Simulation summary

With DFT (r2SCAN), we obtain for F6 K1 Sn2 Tl1 [C2/c] a volume of 20.2 Å^3/atom.